Simulation summary

BaCd2(PO4)2 (space group R-3) by r²SCAN -> 5p orbital population per Ba atom (occupied states) 6.0, barycentre of the filled part of the Ba 5p band referenced to the valence band edge Ev -10.13 eV, 4d orbital population per Cd atom (occupied states) 9.9, barycentre of the filled part of the Cd 4d band referenced to the valence band edge Ev -6.65 eV, 3p orbital population per P atom (occupied states) 1.1, barycentre of the filled part of the P 3p band referenced to the valence band edge Ev -4.75 eV
Zr2Ir5AlB2 (space group P4/mbm) by r²SCAN -> 2p orbital population per B atom (occupied states) 2.6, occupied B 2p band center relative to the Fermi level -5.61 eV
Mn3O5F (space group C2/m) by r²SCAN+U -> 3d orbital population per Mn atom (occupied states) 4.8, occupied Mn 3d band center relative to the Fermi level -4.79 eV, 2p orbital population per O atom (occupied states) 5.0, occupied O 2p band center relative to the Fermi level -3.93 eV, 2p orbital population per F atom (occupied states) 5.6, occupied F 2p band center relative to the Fermi level -6.13 eV
Ni2TiGa (space group P63/mmc) by r²SCAN -> 3d orbital population per Ni atom (occupied states) 8.8, occupied Ni 3d band center relative to the Fermi level -2.17 eV, 3d orbital population per Ti atom (occupied states) 2.8, occupied Ti 3d band center relative to the Fermi level -1.98 eV, 4s orbital population per Ga atom (occupied states) 1.3, occupied Ga 4s band center relative to the Fermi level -7.25 eV
ZnGa4Sn (space group P6/mmm) by r²SCAN -> 3d orbital population per Zn atom (occupied states) 10, occupied Zn 3d band center relative to the Fermi level -7.60 eV, 4s orbital population per Ga atom (occupied states) 1.2, occupied Ga 4s band center relative to the Fermi level -5.92 eV, 4p orbital population per Ga atom (occupied states) 2.1, occupied Ga 4p band center relative to the Fermi level -4.22 eV
Tl3PaGe2Te6 (space group C2/m) by r²SCAN+rVV10 -> 6s orbital population per Tl atom (occupied states) 1.9, barycentre of the filled part of the Tl 6s band referenced to the valence band edge Ev -4.93 eV, 6p orbital population per Tl atom (occupied states) 1.1, 6d orbital population per Pa atom (occupied states) 2.9, 5f orbital population per Pa atom (occupied states) 1.6, barycentre of the filled part of the Pa 5f band referenced to the valence band edge Ev -1.12 eV
DyAgSb2 (space group P4/nmm) by r²SCAN -> 5p orbital population per Sb atom (occupied states) 3.6, occupied Sb 5p band center relative to the Fermi level -2.86 eV
Cu3AuZn2 (space group C2/c) by r²SCAN -> 3d orbital population per Cu atom (occupied states) 9.8, occupied Cu 3d band center relative to the Fermi level -3.04 eV, 5d orbital population per Au atom (occupied states) 9.8, occupied Au 5d band center relative to the Fermi level -5.16 eV, 3d orbital population per Zn atom (occupied states) 10, occupied Zn 3d band center relative to the Fermi level -7.71 eV
Pb3Al2F12 (space group P21/c) by r²SCAN -> 6s orbital population per Pb atom (occupied states) 1.9, barycentre of the filled part of the Pb 6s band referenced to the valence band edge Ev -4.05 eV, 6p orbital population per Pb atom (occupied states) 0.6, barycentre of the filled part of the Pb 6p band referenced to the valence band edge Ev -3.10 eV, 3p orbital population per Al atom (occupied states) 0.5, barycentre of the filled part of the Al 3p band referenced to the valence band edge Ev -4.43 eV
GeRuTe (space group P21/c) by r²SCAN -> 5s orbital population per Te atom (occupied states) 1.7, barycentre of the filled part of the Te 5s band referenced to the valence band edge Ev -11.69 eV, 5p orbital population per Te atom (occupied states) 3.9, barycentre of the filled part of the Te 5p band referenced to the valence band edge Ev -3.56 eV
ScRh6Al5 (space group Cmmm) by r²SCAN -> 3d orbital population per Sc atom (occupied states) 1.8, occupied Sc 3d band center relative to the Fermi level -3.49 eV, 4d orbital population per Rh atom (occupied states) 8.5, occupied Rh 4d band center relative to the Fermi level -3.44 eV, 3p orbital population per Al atom (occupied states) 2.1, occupied Al 3p band center relative to the Fermi level -4.51 eV
K2Bi8Se13 (space group C2/m) by r²SCAN+rVV10 -> 3p orbital population per K atom (occupied states) 6.0, barycentre of the filled part of the K 3p band referenced to the valence band edge Ev -13.50 eV, 6s orbital population per Bi atom (occupied states) 2.0, barycentre of the filled part of the Bi 6s band referenced to the valence band edge Ev -10.06 eV, 6p orbital population per Bi atom (occupied states) 2.3, 4p orbital population per Se atom (occupied states) 4.6